Computed values

## HgInAlTe4 (I-4, tetragonal)
PET-MAD-S 1.6 (machine-learned potential) results
remark: without LO-TO splitting
highest Γ-point phonon frequency: 311 cm^-1

## CoIr5 (Cmmm, orthorhombic)
r2SCAN results
g(E_F): 0.80 per eV per atom

## CsCrTe2O8 (P-3, trigonal)
r2SCAN shifted to the HSE06 gap results
n_∞: 1.78
high-frequency dielectric constant ε_∞: 3.16
589 nm refractive index: 1.82
zero-frequency electronic birefringence Δn(0): 0.040
birefringence at 589 nm: 0.049
Abbe number: 28

## CuGaTeS (Cc, monoclinic)
r2SCAN results
frequency of the most intense IR-active phonon: 320 cm^-1
intensity of the strongest infrared line: 285 km/mol
total integrated IR intensity: 877 km/mol
maximum polar LO phonon wavenumber: 346 cm^-1